First-principles data

When NiFe₂SiO₆ (space group C2/m, No. 12) is calculated with r2SCAN+U, the total magnetic moment is 0.00 μB per formula unit.

We ran B3LYP on CaPb₇Ti₈O₂₄ (space group P4mm, No. 99) and found that its net moment is 0.00 μB/formula unit.

When CrZn (space group Pm-3m) is calculated with PBE, the total spin moment is 0.00 μB/formula unit.

When AgZn₂RhO₄ (space group P-3m1, No. 164) is calculated with HSE06, the total magnetic moment per formula unit is 0.00 μB.

We ran r2SCANh on Sr₃GeO₅ (space group I4cm, No. 108) and found that its net magnetic moment is 0.00 μB per formula unit.

When epsilon-tantalum nitride (space group P-62m, No. 189) is calculated with PBEsol, the total magnetic moment is 0.00 μB per formula unit.

We ran r2SCAN+U+rVV10 on Fe₂Al₂Se₅ (space group Cm, No. 8) and found that its total magnetic moment is 0.00 μB per formula unit.

We ran r2SCAN on Ge₂SiAs₃ (space group C2/m, No. 12) and found that its total magnetic moment per formula unit is 0.00 Bohr magnetons.

We ran PBEsol on Fe₅Ir (space group Cmmm, No. 65) and found that its magnetic moment per formula unit is 12.94 μB.

We ran PBE on Sc₄GaAl (space group P-6m2, No. 187) and found that its magnetic moment is 0.55 μB/formula unit.

We ran r2SCAN on Li₃Ce₂ScSe₆ (space group C2/m, No. 12) and found that its total magnetic moment is 0.00 μB per formula unit.

When KIr₂PtGa₄ (space group P4/mmm, No. 123) is calculated with r2SCAN, the net magnetic moment is 0.00 μB per formula unit.

When Hf₆C₅Cl (space group C2/m, No. 12) is calculated with r2SCAN, the magnetic moment is 0.00 μB per formula unit.

When BaTb₂Te₄ (space group Pnma, No. 62) is calculated with r2SCAN (remark: 4f moments left out), the total magnetic moment is 0.00 μB/formula unit.

When MgVS₂ (space group C2/m, No. 12) is calculated with PBEsol, the magnetic moment per formula unit is 0.00 μB.

When OsO₂F (space group C222₁, No. 20) is calculated with r2SCAN+rVV10, the magnetic moment is 0.00 μB/formula unit.

When Si₉Sb (space group I-4m2, No. 119) is calculated with r2SCAN+rVV10, the net magnetic moment is 0.00 μB/formula unit.

We ran r2SCAN on In₃AlO₆ (space group Ia-3, No. 206) and found that its net magnetic moment is 0.00 μB/formula unit.

When MnPtPd2 (space group P4/mmm) is calculated with PBEsol+SOC (remark: other calculations of this phase find no net moment), the magnetic moment is 4.10 μB/formula unit.

We ran r2SCAN on La2TiFeO6 (space group P4/mmm) (remark: another spin order may be lower) and found that its total spin moment is 3.93 μB/formula unit.

We ran r2SCAN+U on MnCr₂O₂F₄ (space group P4₂/mnm, No. 136) and found that its total spin moment is 0.00 μB per formula unit.

When Th₂Ir₅B₄ (space group Fmmm, No. 69) is calculated with r2SCAN, the total magnetic moment per formula unit is 0.00 μB.

We ran PBEsol on SmOBr (space group R-3m) (remark: other calculations of this phase find no net moment) and found that its total magnetic moment is 5.00 μB/formula unit.

When Mg₂NiTi₅N₈ (space group C2/m, No. 12) is calculated with r2SCAN (remark: the magnetic order is undecided), the total magnetic moment per formula unit is 0.66 μB.

We ran r2SCAN+rVV10 on RbMnUS₃ (space group Cmcm, No. 63) and found that its net magnetic moment is 2.00 μB per formula unit.

We ran r2SCAN on Lu₇Ir₂Te₂ (space group Imm2, No. 44) and found that its magnetic moment per formula unit is 0.00 μB.

We ran r2SCAN on Ta₂MoSn (space group P4₂/mmc, No. 131) and found that its magnetic moment is 0.00 μB/formula unit.

We ran r2SCAN on GdOsIrSi2 (space group I-4m2) and found that its net magnetic moment is 0.00 μB/formula unit.

When Ba₂OI₂ (space group P4₂/m, No. 84) is calculated with r2SCAN, the total magnetic moment per formula unit is 0.00 μB.

We ran r2SCAN on Sr₃TaO₅ (space group Immm, No. 71) (remark: the magnetic order is undecided) and found that its net magnetic moment is 1.00 μB/formula unit.

We ran r2SCAN on Y2NiGe6 (space group Cmce) and found that its magnetic moment is 0.00 μB per formula unit.

We ran r2SCAN+rVV10 on Cs₄Sb₄TeS₇ (space group P-1, No. 2) and found that its net magnetic moment is 0.00 μB per formula unit.